Simulation summary

| Compound | Symmetry | Method | Remark | Energy relative to the composition-weighted average of BaCaPt<sub>2</sub>Ga<sub>2</sub> and BaMgPt<sub>2</sub>Ga<sub>2</sub> in their P-3m1 forms [meV per atom] |
|---|---|---|---|---|
| Ba<sub>2</sub>CaMgPt<sub>4</sub>Ga<sub>4</sub> | C2/m | r²SCAN | doubtful: it includes the strain energy of another functional's geometry | 16.22 |